{"compound": "CuSm3SiS7", "space_group": "#173", "method": "r2SCAN meta-GGA", "refractive index for light polarized perpendicular to the c axis": 2.641, "index of refraction for c-polarized light": 2.572}
{"compound": "Li2SO4·H2O", "space_group": "#4", "method": "r2SCAN meta-GGA", "refractive index n for polarisation along θ = 59° from z, φ = 0° from x": 1.465, "refractive index n for polarisation along θ = 31° from z, φ = 180° from x": 1.482, "n_b": 1.496, "measured": "refractive index 1.4615 (monoclinic, at 589 nm, least principal value)"}
{"compound": "ordered CdTe0.25Se0.5S0.25", "space_group": "#121", "method": "r2SCAN and r2SCAN+rVV10", "refractive index for light polarized perpendicular to the c axis": 2.560, "index of refraction for c-polarized light": 2.572}
{"compound": "h-yttrium indium oxide", "method": "r2SCAN meta-GGA", "refractive index for light polarized perpendicular to the c axis": 2.004, "index of refraction for c-polarized light": 2.033}
{"compound": "GaAg2BSe4", "space_group": "#82", "method": "r2SCAN meta-GGA", "refractive index for light polarized perpendicular to the c axis": 2.844, "index of refraction for c-polarized light": 2.777}
{"compound": "Mo2WS6", "space_group": "#187", "method": "r2SCAN and r2SCAN+rVV10", "refractive index for light polarized perpendicular to the c axis": 3.709, "index of refraction for c-polarized light": 2.225}
{"compound": "AsTeS2", "space_group": "#1", "method": "r2SCAN meta-GGA", "refractive index n for polarisation along θ = 87° from z, φ = 170° from x": 2.372, "refractive index n for polarisation along θ = 4° from z, φ = 39° from x": 2.823, "refractive index n for polarisation along θ = 87° from z, φ = −100° from x": 3.140}
{"compound": "PtSi3P2", "space_group": "#1", "method": "r2SCAN meta-GGA", "refractive index n for polarisation along θ = 76° from z, φ = −155° from x": 3.907, "refractive index n for polarisation along θ = 14° from z, φ = 27° from x": 4.091, "refractive index n for polarisation along θ = 90° from z, φ = −64° from x": 4.125}
{"compound": "BiSr4AsO", "space_group": "#107", "method": "r2SCAN and r2SCAN+rVV10", "refractive index for light polarized perpendicular to the c axis": 2.740, "index of refraction for c-polarized light": 2.653}
{"compound": "lithium peroxide", "space_group": "#187", "method": "r2SCAN meta-GGA", "refractive index for light polarized perpendicular to the c axis": 1.552, "index of refraction for c-polarized light": 1.843}
{"compound": "Al2BaSb2O7", "space_group": "#155", "method": "r2SCAN meta-GGA", "refractive index for light polarized perpendicular to the c axis": 1.840, "index of refraction for c-polarized light": 1.730}